| Crystal | Space group | System | Functional | Result |
|---|---|---|---|---|
| K2RaBr6 | P-1, triclinic | - | HSE06 hybrid DFT | theoretical min. direct gap 3.05 eV; bandgap calculated with spin–orbit coupling (SOC) 3.02 eV; theoretical direct gap Eg,dir with spin-orbit coupling included 3.02 eV |
| PdPtCl6 | C2/m, monoclinic | - | r²SCAN+rVV10 | hole eff. mass (2° from c) 0.81 m₀; hole effective mass at 2° from the a* axis 1.3 m₀ |
| Cs2GaBr5 | I4mm, tetragonal | - | r²SCAN+rVV10 shifted to the HSE06 gap | refractive index extrapolated to infinite wavelength 1.76; high-frequency dielectric constant 3.11; 589 nm refractive index 1.80; Δn(λ → ∞) 0.051; 589 nm birefringence 0.061; Abbe number 27 |
| La2YPd2AgIn3 | Amm2, orthorhombic | - | r2SCAN meta-GGA | resistivity × MFP, worst axis 42.5 ×10⁻¹⁶ Ω m² |
| Ga4Al3 | P63/m, hexagonal | - | r2SCAN meta-GGA | formation energy 0.15 eV/atom |
| AgHfSi2O7 | C2 | - | r²SCAN shifted to the HSE06 gap | refractive index extrapolated to infinite wavelength 2.01; high-frequency dielectric constant 4.05; 589 nm refractive index 2.62; Δn(λ → ∞) 0.301; 589 nm birefringence 0.781; photon energy hν at the 1 per micron onset of direct absorption 2.18 eV |
| Na2PdF6 | P321, trigonal | - | r2SCAN meta-GGA | occupation n_4d per Pd atom 7.5; normalized first moment of the occupied Pd 4d projected density of states about the VBM -3.23 eV; occupation n_2p per F atom 5.6; normalized first moment of the occupied F 2p projected density of states about the VBM -2.46 eV |
| Y2IrPtSi4 | Amm2, orthorhombic | - | r2SCAN meta-GGA | single-crystal elastic constant C44 63.1 GPa; single-crystal elastic constant C55 61.9 GPa; single-crystal elastic constant C66 48.6 GPa |
| MgSnSi2O7 | C2, monoclinic | - | r2SCAN meta-GGA | photon energy at which the absorption coefficient reaches 10 μm⁻¹ 5.716 eV; reflectance R at λ = 589 nm 7.105 %; 589 nm refractive index 1.727; optical extinction coefficient at a wavelength of 589 nm 0.000; 193 nm refractive index 1.937; optical extinction coefficient at a wavelength of 193 nm 0.367 |
| Ag4TeF10 | I4/m, tetragonal | - | r2SCAN meta-GGA | Ag atomic magnetic moment μ(Ag) 0.33 μ_B |
| diamond (carbon) | - | complex formed by a lattice vacancy and substitutional Sn | HSE06 hybrid DFT | ε(−/2−) − Ev 3.10 eV; Ec − ε(−/2−) 2.20 eV |
| zinc-blende Si0.5Ge0.5 | F-43m, cubic | complex formed by Sb incorporated on the Si sublattice and P incorporated on the Ge sublattice, ordered alloy structure | HSE06 hybrid DFT | defect magnetic moment μ in the q = +1 state 1 μ_B; defect magnetic moment μ in the q = 0 state 0 μ_B |